Crystal & Symmetry & Theory & Isochoric heat capacity (50 K) [J/(mol K)] & Isochoric heat capacity (100 K) [J/(mol K)] & Isochoric heat capacity (200 K) [J/(mol K)] & Isochoric heat capacity (298 K) [J/(mol K)] & Isochoric heat capacity (600 K) [J/(mol K)] & Isochoric heat capacity (1000 K) [J/(mol K)] \\
\hline
CsLiCl2 & P4/nmm & r²SCAN+rVV10 & 40.8 & 69.2 & 88.4 & 94.4 & 98.4 & 99.2 \\
vacancy-ordered double perovskite Cs2TcCl6 & Fm-3m & r²SCAN+rVV10 & 90.9 & 153.0 & 198.0 & 211.5 & 221.4 & 223.2 \\
orthorhombic MnCoGe & - & r²SCAN & 14.7 & 40.5 & 62.4 & 68.7 & 73.2 & 74.4 \\
FeVSe$_2$ & P-4m2, no. 115 & r²SCAN+rVV10 & 27.2 & 58.8 & 84.8 & 92.4 & 98.0 & 99.2 \\
Ge1 K1 S4 Y1 & P2$_{1}$, #4 & r²SCAN+rVV10 & 48.3 & 99.4 & 143.5 & 158.9 & 170.1 & 172.9 \\
Ca2 O6 Ru1 Sb1 & P2$_{1}$/c, #14 & r²SCAN & 21 & 75 & 155 & 195 & 233 & 243 \\
BiGaO$_3$ & Pmc2$_1$, no. 26 & r²SCAN & 21.0 & 46.5 & 82.0 & 99.5 & 117.0 & 122.0 \\
Cs2PdI2Br4 & I4/mmm & r²SCAN+rVV10 & 142.2 & 189.9 & 214.2 & 219.6 & 223.2 & 224.1 \\